Computed values

formula, space group, case, theory, remark, result
SnSO, P213, -, TPSS, doubtful, imaginary refractive index (589 nm) 0.529
Ca2La3YTe6, C2/m, -, r2SCAN+rVV10, -, density of states at the Fermi level with spin-orbit coupling 0.50 per eV per atom
barium calcium zinc phosphide (BaCaZnP2), Cmc21, conduction electrons, HSE06 with spin–orbit coupling, -, peak relaxation-time-normalized power factor at 300 K 3.8 ×10¹⁰ W/(m K² s); peak relaxation-time-normalized power factor at 600 K 11 ×10¹⁰ W/(m K² s); peak relaxation-time-normalized power factor at 900 K 25 ×10¹⁰ W/(m K² s)
CaTi2O4, Cmcm, -, PBEsol+U, -, wavenumber of the most intense infrared band 378 cm⁻¹; integrated IR intensity (strongest peak) 1749 km/mol; sum of infrared (IR) band intensities 6706 km/mol; highest polar LO phonon frequency 745 cm⁻¹
silver rubidium bismuth sulfide (AgRbBi2S4), C2, -, hybrid DFT (HSE06), -, lowest Γ-point phonon frequency excluding acoustic modes (imaginary reported as negative) -43.57 cm⁻¹
skutterudite IrP3, -, "H interstitial, in the growth limit that most favours this defect", r2SCAN with HSE06 band edges, -, E_form at the VBM (q = +1) 2.29 eV; E_form at the VBM (q = 0) 1.55 eV; E_form at the VBM (q = -1) 1.56 eV
bismuth nickel uranium oxide (BiNiUO6), P-3, -, r2SCAN+U, -, splitting between the top valence band and the next same-spin band 0.29 eV
CuAlS2(110)/Lu2Sn2O7(110) interface, -, -, r2SCAN+rVV10, -, work of separation 1.12 J/m²; shortest distance across the interface 1.77 Å; interfacial dipole energy 1.62 eV
Ag(NO3)2, P21/c, -, r2SCAN+rVV10 shifted to the HSE06 gap, -, computed E_onset − Eg 0.51 eV; photon energy hν at the 10 per micron onset of direct absorption 2.56 eV; optical absorption coefficient for vertical transitions at a wavelength of 589 nm 0.00 per μm; ideal solar cell efficiency for a 0.5 μm thick absorber with direct absorption only 12.5 %
hafnium gold phosphide (Hf2AuP), R-3m, -, DFT (r2SCAN), -, (Vxx − Vyy)/Vzz at the Hf site 0.00; electric field gradient Vzz at P 0.10 ×10²¹ V/m²; (Vxx − Vyy)/Vzz at the P site 0.00
amorphous Nb45Hf44Ta11 oxide, -, -, r2SCAN+rVV10, a learned potential made the glass, ⟨Z*⟩ of Hf 5.32 e; ⟨Z*⟩ of Nb 5.83 e; ⟨Z*⟩ of O -2.47 e; ⟨Z*⟩ of Ta 5.93 e
lanthanum zinc telluride (La5Zn2Te), I4/mcm, -, DFT (r2SCAN), -, magnetization M 0.03 μB per atom
cesium lithium tin chloride (CsLiSnCl4), P21/m, -, r2SCAN+rVV10, -, ΔEf -1.79 eV per atom
interface between a-P0.6Hf0.4O1.97N0.22 and 4H-SiC, -, -, dielectric-dependent PBE0, a learned potential made the glass, computed insulator bandgap Eg 7.649 eV
ScZrNiPt intermetallic, F-43m, -, DFT (r2SCAN), -, average volume of scandium atoms by Bader partitioning 10.4 Å^3; average volume of zirconium atoms by Bader partitioning 13.9 Å^3; average volume of nickel atoms by Bader partitioning 18.2 Å^3; average volume of platinum atoms by Bader partitioning 26.3 Å^3
tin tantalum niobium oxide (SnTaNbO6), P-31c, -, r2SCAN shifted to the HSE06 gap, -, "ordinary refractive index at 589 nm 2.46; n (E ∥ c, λ = 589 nm) 2.45"
copper cadmium gallium telluride (CuCd2GaTe4), I-4, carriers: electrons, "HSE06 with spin-orbit coupling where it matters, over all directions", -, electron effective mass 0.10 m₀
Si, -, "B migration by the vacancy mechanism, diamond-cubic, on Si's site, paired with a vacancy of Si, charge -1, unpaired electrons: 2", RPA+ on r2SCAN's orbitals, "r2SCAN's gap at that k-point is only 0.42 eV in one structure, and the RPA is unsure at small gaps; The program warned of lost_moment; this method missed its lab check", 3D migration barrier 2.08 eV
Zn(HSO4)2, P21/c, conduction electrons, HSE06 with spin–orbit coupling, -, Seebeck coefficient S at T = 900 K and doping concentration 1e+18 cm⁻³ -558 μV/K; Seebeck coefficient S at T = 900 K and doping concentration 1e+19 cm⁻³ -361 μV/K; Seebeck coefficient S at T = 900 K and doping concentration 1e+20 cm⁻³ -176 μV/K
ZrTi4N6, Cmcm, -, DFT (PBEsol), -, (1/ρ)(dρ/dT) at 300 K 0.45 % per K; resistivity ρ at T = 77 K 5.6 uOhm cm; 8 nm wire resistivity at 300 K along the best of three axes 59 uOhm cm; current-weighted electron mean free path at 300 K 2.9 nm; Drude lifetime τD at T = 300 K 6.3 fs; carrier thermal conductivity at 300 K according to the Wiedemann–Franz law 9.9 W m-1 K-1
magnesium beryllium telluride (MgBe2Te3), Cc, Pr-for-Mg substitution, r2SCAN+rVV10 with HSE06 band edges, further charges may be stable, "0–0 transition energy for hole capture starting from charge state 0 1.94 eV; lattice reorganization energy λ (h⁺ capture, initial q = 0) 0.40 eV; average phonon energy ⟨ħω⟩ for hole trapping at a defect of charge 0 32 meV; classical barrier for nonradiative hole capture in charge state 0 1.45 eV; vertical emission energy for radiative hole capture by the 0 state 1.53 eV; PL FWHM (300 K, hole capture, initial charge 0) 0.36 eV"
lanthanum iridium palladium germanide (La2Ir4PdGe3), P-4m2, -, DFT (r2SCAN), -, reflectivity at 450 nm 47 %; reflectivity at 550 nm 52 %; reflectivity at 633 nm 52 %; reflectivity at 650 nm 54 %
barium lanthanum aluminum selenide (BaLaAlSe4), P21/m, -, r2SCAN+rVV10, -, "electron effective mass mn* (density of states) 0.64 m₀; effective density of states in the conduction band at 300 K 1.3e+19 cm⁻³; energy offset of the second conduction band from the first 0.88 eV; hole effective mass mh* 0.59 m₀; m*_DOS,h 1.2 m₀; effective density of states in the valence band at 300 K 3.4e+19 cm⁻³"
calcium lanthanum nitride (CaLa2N), R3m, -, r2SCAN+rVV10, -, small-sphere absorption in water over the 400–700 nm range 35 μm²/μm³; small-sphere absorption in water over the 700–1350 nm range 8.2 μm²/μm³
type-II clathrate Ge, Fd-3m, "substitutional B, Wyckoff site 8a, (x, y, z) = (0.12, 0.12, 0.12), atomic chemical potentials minimizing the defect formation energy", r2SCAN with HSE06 band edges, -, formation energy (EF = Eg/2) 1.30 eV
Na2Ti2As2O, I4/mmm, -, DFT (r2SCAN), -, ΔEf -1.44 eV per atom
scandium bismuth selenide (Sc2BiSe), R3m, -, DFT (r2SCAN), -, hyperbolic spectral bandwidth Δ(ħω) 0.13 eV; interband ε2 averaged over 800–2500 nm 16
rubidium manganese hafnium selenide (Rb2MnHf2Se6), C2/m, -, hybrid DFT (HSE06), -, computed energy band gap 2.06 eV
thulium nickel iodide (TmNiI), P-3m1, -, r2SCAN+rVV10, 4f levels left out, computed energy band gap 0.00 eV
Er3Co2Ga4 intermetallic, P-6, -, DFT (r2SCAN), -, modulus of rigidity 49 GPa; E 126 GPa
Ru4ZnAl5, P4/mmm, -, DFT (r2SCAN), -, n(Ru 4d) per atom summed over filled states 7.6; occupied Ru 4d band center relative to the Fermi level -2.21 eV; n(Zn 3d) per atom summed over filled states 9.9; occupied Zn 3d band center relative to the Fermi level -8.07 eV; n(Al 3p) per atom summed over filled states 2.1; occupied Al 3p band center relative to the Fermi level -3.90 eV
lead tin selenide (Pb3SnSe4), P4/mmm, -, hybrid DFT (HSE06), -, computed energy band gap 0.21 eV